DFT results

Within r²SCAN with HSE06 band edges, interstitial oxygen in ilmenite-type SnMgO3 is found to have a zero-phonon transition energy for hole capture by the q = -2 defect of 3.24 eV, a Franck–Condon relaxation energy on hole trapping by the -2 charge state of 1.37 eV, an average phonon energy ⟨ħω⟩ for hole trapping at a defect of charge -2 of 40 meV, a lower limit on the Huang–Rhys factor for hole capture by a center of charge -2 of 34.2, a ΔEb (classical, nonradiative hole capture, q = -2) of 0.64 eV and an Eem (radiative h⁺ capture, initial charge -2) of 1.87 eV.

Within r²SCAN+rVV10 with HSE06 band edges, interstitial barium in Al3Ba3As5 (space group No. 167) (remark: further charges may be stable) is found to have a zero-phonon transition energy for hole capture by the q = +1 defect of 1.10 eV, a Franck–Condon relaxation energy on hole trapping by the +1 charge state of 0.12 eV, an Eem (radiative h⁺ capture, initial charge +1) of 0.98 eV and a PL band width W(300 K) for hole capture by the +1 state of 0.19 eV.

Within HSE06, platinum replacing zirconium in ferroelectric orthorhombic ZrO2 is found to have a zero-phonon transition energy for hole capture by the q = -1 defect of 2.87 eV, a Franck–Condon relaxation energy on hole trapping by the -1 charge state of 1.61 eV, an average phonon energy ⟨ħω⟩ for hole trapping at a defect of charge -1 of 47 meV, a lower limit on the Huang–Rhys factor for hole capture by a center of charge -1 of 34.2, a ΔEb (classical, nonradiative hole capture, q = -1) of 0.25 eV and an Eem (radiative h⁺ capture, initial charge -1) of 1.26 eV.

Interstitial tantalum in anosovite-type Ta3N5 was studied in HSE06, where its zero-phonon transition energy for hole capture by the q = +4 defect equals 1.58 eV, its Franck–Condon relaxation energy on hole trapping by the +4 charge state equals 0.46 eV, its Eem (radiative h⁺ capture, initial charge +4) equals 1.12 eV and its PL band width W(300 K) for hole capture by the +4 state equals 0.44 eV.

Iodine replacing selenium in RbBSe3 (space group No. 14) (site 4e at 0.04 0.69 0.86) was studied in r²SCAN+rVV10 with HSE06 band edges, where its zero-phonon transition energy for electron capture by the q = 0 defect equals 1.13 eV, its lattice relaxation energy for electron capture by the 0 charge state equals 0.67 eV, its mean phonon energy Eph for capture of an electron by the 0 charge state equals 29 meV, its lower bound to the Huang-Rhys S factor for electron capture at a centre in charge state 0 equals 23.5 and its classical electron capture barrier ΔEb (initial charge 0) equals 0.08 eV.

Calcium replacing tin in rutile SnO2 (space group No. 136) was studied in r²SCAN with HSE06 band edges, where its zero-phonon transition energy for electron capture by the q = -1 defect equals 1.34 eV, its mean phonon energy Eph for capture of an electron by the -1 charge state equals 52 meV and its classical electron capture barrier ΔEb (initial charge -1) equals 0.02 eV.

Tantalum replacing hafnium in 1T-HfSe2 (space group No. 164) was studied in r²SCAN+rVV10 with HSE06 band edges, where its zero-phonon transition energy for hole capture by the q = 0 defect equals 0.78 eV, its Franck–Condon relaxation energy on hole trapping by the 0 charge state equals 0.22 eV, its Eem (radiative h⁺ capture, initial charge 0) equals 0.56 eV and its PL band width W(300 K) for hole capture by the 0 state equals 0.25 eV.

Within r²SCAN with HSE06 band edges, an oxygen vacancy in M-type TaHoO4 (site 8f at 0.24 0.47 0.21) is found to have a zero-phonon transition energy for hole capture by the q = +1 defect of 3.49 eV, a Franck–Condon relaxation energy on hole trapping by the +1 charge state of 1.41 eV, an average phonon energy ⟨ħω⟩ for hole trapping at a defect of charge +1 of 44 meV, a lower limit on the Huang–Rhys factor for hole capture by a center of charge +1 of 32.0, a ΔEb (classical, nonradiative hole capture, q = +1) of 0.76 eV and an Eem (radiative h⁺ capture, initial charge +1) of 2.08 eV.